Simulation summary

Task: estimate the mBEEF result for tetragonal MgTaAu2 (P4/mmm, tetragonal).
Answer: unit-cell volume 67.22 Å³, number of formula units Z 1 and volume per atom 16.81 Å³

Q: What does PET-OMat-S (machine-learned potential) give for monoclinic In3BP4 (Pm, monoclinic)?
A: The unit cell volume (8 atoms) is 177.1 Å³.

Task: estimate the r²SCAN+D4 result for P2Cl4 (P-1).
Answer: unit cell volume (6 atoms) 167.1 Å³ and volume per atom 27.85 Å³

Q: What does MACE-MPA-0 (machine-learned potential) give for TaNb3C4 (C2/m)?
A: The unit cell volume is 181.9 Å³ and the number of atoms in the cell is 16.

Task: estimate the SG4 result for rhombohedral Cu2Zn3Ga3 (R32, rhombohedral).
Answer: volume of the unit cell (hexagonal axes) 341.5 Å³ and number of formula units Z 3

Q: What does Stillinger-Weber (force field) give for monoclinic ordered Cd0.4Hg0.6Se0.4Te0.6 (Cm, monoclinic)?
A: The unit-cell volume (20 atoms) is 626.4 Å³.

Task: estimate the PET-MAD-S 1.6 (machine-learned potential) result for tetragonal ScPtAg (P4/nmm, tetragonal).
Answer: cell volume 108.6 Å³ and number of atoms in the cell 6

Task: estimate the HSE12s result for orthorhombic BaAu2GaGe (F222, orthorhombic).
Answer: unit cell volume (20 atoms) 467.6 Å³

Task: estimate the r2SCAN result for TiCo (Pm-3m).
Answer: unit cell volume 26.65 Å³, number of atoms in the cell 2 and volume per atom 13.33 Å³

Task: estimate the r2SCAN result for tetragonal Ta6Ni11CuHg2 (P4mm, tetragonal).
Answer: volume of the unit cell (20 atoms) 276.4 Å³ and volume per atom 13.82 Å³

Q: What does PBEsol give for tetragonal LaMgPtGe2 (I-4m2, tetragonal)?
A: The unit cell volume is 195.8 Å³ and the number of atoms in the cell is 10.

Q: What does PET-OMat-S (machine-learned potential) give for tetragonal Pt5Mn (P4/mmm, tetragonal) (remark: not the ground state)?
A: The unit cell volume is 91.64 Å³, the number of atoms in the cell is 6 and the volume per atom is 15.27 Å³.

Task: estimate the BEEF-vdW result for L12 Pt3Pb (Pm-3m).
Answer: unit-cell volume (4 atoms) 72.15 Å³ and volume per atom 18.04 Å³

Q: What does LDA give for trigonal Si3GeSn2 (P3m1, trigonal)?
A: The conventional cell volume (Z = 1) is 144.6 Å³.

Q: What does r²SCAN+rVV10 give for NiCo3Ge3Si (R3)?
A: The cell volume V (hexagonal axes) is 279.6 Å³, the number of atoms in the cell is 24 and the volume per atom is 11.65 Å³.

Q: What does r2SCAN give for tetragonal TlAlPo2 (I4/mcm, tetragonal)?
A: The unit-cell volume is 543.8 Å³, the number of formula units Z is 4 and the volume per atom is 33.99 Å³.

Q: What does LDA give for ZrHfSe4 (Pmmn)?
A: The unit cell volume (12 atoms) is 271.5 Å³.

Task: estimate the PBEsol result for tetragonal Ca2Bi (I4/mmm, tetragonal).
Answer: unit-cell volume 385.9 Å³, number of formula units Z 4 and volume per atom 32.16 Å³

Q: What does LDA give for MgZnIn (F-43m)?
A: The cell volume (12 atoms) is 245.4 Å³.

Task: estimate the PBEsol result for orthorhombic Sc6GaS4 (Cmcm, orthorhombic).
Answer: unit cell volume (44 atoms) 801.7 Å³

Q: What does PET-OMAD-S (machine-learned potential) give for orthorhombic KCN (potassium cyanide) (Pmmn, orthorhombic)?
A: The unit cell volume is 132.8 Å³ and the number of atoms in the cell is 6.

Task: estimate the PBEsol result for monoclinic SrVAs2 (P21/c, monoclinic).
Answer: cell volume V 418.6 Å³ and number of atoms in the cell 16

Q: What does PBE0 give for triclinic NiAl7W12O48 (P1, triclinic)?
A: The volume of the conventional unit cell is 1064 Å³ and the number of formula units Z is 1.

Task: estimate the HSE06 result for rhombohedral NaSbF6 (sodium hexafluoroantimonate) (R-3, rhombohedral).
Answer: unit cell volume (hexagonal axes) 424.1 Å³ and number of atoms in the cell 24